Simulation summary

* In₂Ga₄O₉ (P3̄c1, no. 165): DFT (r2SCAN) ΔH_f -1.96 eV per atom
* HfZrNi (Cm, no. 8): DFT (r2SCAN) ε_2^inter(3 eV) 15, ε_2^inter(5 eV) 9.1
* VMn₂C (Pnma, no. 62), j: 1.05, double counting: fixed, bands: r2scan, kelvin: 600: r2SCAN+DMFT at 600 K with J = 1.05 eV and a fixed double counting, paramagnetic band gap of the paramagnetic state from DMFT 0.0 eV, maximum single-axis long-lived local moment of the paramagnetic phase from DMFT 1.07 μ_B, largest DMFT instantaneous on-site magnetic moment (z component) 2.41 μ_B
* Mg₂YNi (Cmcm, no. 63), (110) facet, 11.1 Å thick: DFT (LDA) theoretical energy band gap 0.00 eV
* Cu₂ScInO₄ (P3̄m1, no. 164), holes: r2SCAN+SOC (remark: The undoped crystal's own electrons and holes change the coefficient by 10 μV/K or more up to 10¹⁹ per cm³ at 900 K, and the second set's often at heavier doping and lower temperature too. Those values hang on the gap, and on giving electrons and holes the same relaxation time. r2SCAN usually makes a gap too narrow. HSE06 gives these bands a gap of 2.10 eV) (S²σ/τ)_max at room temperature 46 ×10¹⁰ W/(m K² s), (S²σ/τ)_max at T = 600 K 68 ×10¹⁰ W/(m K² s), (S²σ/τ)_max at T = 900 K 78 ×10¹⁰ W/(m K² s)
* MgMnB₂O₅ (P1̄, no. 2): r2SCAN+U largest on-site spin moment (sphere-integrated) 4.14 μ_B
* Hf3AlC2 MAX phase (P63/mmc): DFT (r2SCAN) average volume per atom 15.2 A^3/atom
* AgTaO₃ (R3̄c, no. 167), O vacancy defect (VO): DD-RSH-CAM (remark: further charges may be stable) transition level ε(2+/0) measured from the VBM 3.33 eV, transition level ε(2+/0) measured down from the CBM 0.92 eV
* PdTe (Fm3̄m, no. 225), +1.5% (001) biaxial strain: PET-OMat-S (machine-learned potential) lowest optical-branch frequency at the BZ center (negative for an imaginary mode) 108.1 1/cm
* RbAgPuCl6 (P-31c): r2SCAN+U Pu-site μ_spin magnitude (incl. SOC) 3.70 μ_B, total spin magnetic moment with spin-orbit coupling 3.85 μB per formula unit
* Ba₂TiS₄ (P2₁/m, no. 11), substitutional Cl on the S site (ClS), Wyckoff site 2e at 0.63, 0.25, 0.95, growth conditions giving the lowest defect formation energy: r2SCAN+rVV10 with HSE06 band edges (remark: further charges may be stable) E_form (E_F at midgap) 0.68 eV
* HfMgTi₂Bi₂ (I4mm, no. 107): DFT-PBEsol ΔH_f -0.18 eV per atom
* Nb₂VSb (Ama2, no. 40): DFT (r2SCAN) Drude plasma frequency 1.93 eV, root-mean-square Fermi velocity 2.56 ×10⁵ m/s, ρλ 37.1 ×10⁻¹⁶ Ω m², minimum plasma energy ħω_p 1.89 eV, ħω_p (max) 2.00 eV, best-axis ρλ 36.4 ×10⁻¹⁶ Ω m²
* HfSeTe, sheet: hybrid DFT (HSE06) (remark: doubtful) IP 5.19 eV
* CsRb4F5 (C2/m): DFT (r2SCAN) static relative permittivity 6.6
* BaZn3In (I4mm): PET-MAD-S 1.6 (machine-learned potential) lowest optical-branch frequency at the BZ center (negative for an imaginary mode) 29.40 1/cm
* ScPdP (Pnma, no. 62), (010) facet, 7.6 Å thick: vdW-DF-C09 surface electron affinity χ 3.77 eV
* RbBeP (Pnma, no. 62): r2SCAN+rVV10 elastic modulus c44 18.0 GPa, elastic modulus c55 18.0 GPa, elastic modulus c66 8.0 GPa
* PtPdV₆Ge₄ (Pm, no. 6): PET-OMat-S (machine-learned potential) bulk elastic modulus 161 GPa
* PbCu₂(SeO₃)₃ (P1̄, no. 2): hybrid DFT (HSE06) maximum absolute local magnetic moment on Cu (atomic-sphere integration) 0.76 μ_B
* YZr₄N₄ (I4/m, no. 87): DFT (r2SCAN) magnetic moment per atom 0.00 μB per atom
* SrMgAu₄Sn₂ (R3̄m, no. 166): DFT (r2SCAN) hyperbolic bandwidth 0.00 eV, interband ε_2 averaged over 800–2500 nm 55
* Al7As2Sb5 (R3m), -1% uniaxial strain along [11-20]: DFT-PBEsol lowest optical-branch frequency at the BZ center (negative for an imaginary mode) 30.36 1/cm
* interface between Sb(0001) and BN(110) (zinc blende structure): r2SCAN+rVV10 with HSE06 band edges electron injection barrier 1.99 eV
* FrKF₄ (C2/c, no. 15): DFT (r2SCAN) ΔH_f -1.99 eV per atom
* LiCaHg (Cmcm): DFT (r2SCAN) volume-normalised absorption cross-section of a small spherical particle in water over 400–700 nm 38 μm²/μm³, volume-normalised absorption cross-section of a small spherical particle in water over 700–1350 nm 3.8 μm²/μm³
* YNiRuGe₂ (I4̄m2, no. 119): DFT (r2SCAN) 4s-projected electron count per Ge site in the occupied bands 1.3, Ge 4s-band center vs. E_F (occupied states) -9.65 eV, 4p-projected electron count per Ge site in the occupied bands 2.9, Ge 4p-band center vs. E_F (occupied states) -3.85 eV
* Hf2SbSe6 (C2/m): r2SCAN+rVV10 N(E_F) including spin-orbit coupling 0.22 per eV per atom
* Y₂Ru₃Ga (P6₃/mmc, no. 194): DFT (r2SCAN) DOS(E_F) 0.57 per eV per atom
* Ba₃Sb₂O₆ (P1̄, no. 2): DFT (r2SCAN) maximum polar LO phonon wavenumber 699 1/cm
* BeCd₃Te₄ (I4̄2m, no. 121), shear strain of +3.38% between the [100] and [001] directions: LC-ωPBE theoretical E_g (direct) 6.294 eV
* monazite-type LaAsO₄ (P2₁/c, no. 14), (010) facet, outermost layer a half layer of O, subsurface O, from the bulk band edges: DFT (r2SCAN) surface electron affinity χ 2.42 eV